DFT results

## monoclinic LuH$_{2}$O$_{2}$Cl (P2$_{1}$/m)
HSE06 results
unit-cell volume (Z = 2): 140.8 Å³
volume per atom: 11.73 Å³

## InSbTe3 (Amm2)
PBE results
unit-cell volume (Z = 4): 740.1 Å³
volume per atom: 37.01 Å³

## tetragonal barium copper sulfide fluoride (BaCuSF) (P4/nmm)
r2SCAN+D3(BJ) results
unit-cell volume: 149.0 Å³
number of formula units Z: 2

## monoclinic Sc$_{4}$Se$_{3}$Te$_{3}$ (C2)
PET-OMAD-S (machine-learned potential) results
unit-cell volume: 505.2 Å³
number of atoms in the cell: 20
volume per atom: 25.26 Å³

## cubic intermetallic CuAuSn (F$\bar{4}$3m)
LDA results
unit-cell volume: 216.3 Å³
number of formula units Z: 4

## rhombohedral Au$_{3}$VSSe$_{3}$ (R3m)
LDA results
unit-cell volume (hexagonal axes): 606.6 Å³
number of formula units Z: 3

## A15 Ta$_{3}$Sn
HSE06 results
unit-cell volume: 148.3 Å³
number of formula units Z: 2

## fcc platinum
SCAN results
unit-cell volume: 59.72 Å³
number of atoms in the cell: 4
volume per atom: 14.93 Å³